When Na2Te in Fm-3m (on the r2SCAN+rVV10 structure) is calculated with G0W0@r²SCAN, the calculated minimum direct band gap is 4.01 eV. We ran DFT-r2SCAN on Ba2Ir3SbO12 in C2 and found that its calculated minimum direct band gap is 0.21 eV. We ran DFT-HSE06 on calcium pyroborate in P2$_{1}$/c and found that its calculated minimum direct band gap is 6.65 eV and its bandgap calculated with spin–orbit coupling (SOC) is 6.52 eV. When In$_{3}$NpSc$_{2}$Se$_{6}$ in C2/m is calculated with r²SCAN+rVV10, the calculated minimum direct band gap is 0.72 eV.